Simulation summary

Crystal	Space group	System	Theory	Pair binding energy (Al(Hf)× + H(i)• → (Al(Hf)-H(i))•, > 0 is attractive) [eV]	Pair binding energy (Al(Hf)′ + H(i)• → (Al(Hf)-H(i))×, > 0 is attractive) [eV]	Pair binding energy (Al(Hf)′ + H(i)′ → (Al(Hf)-H(i))′′, > 0 is attractive) [eV]
ordered Hf0.5Zr0.5O2	Pc, no. 7	H-Al pair (H(i)–Al(Hf)), long-range-ordered alloy	HSE06 hybrid DFT	0.27	0.80	0.00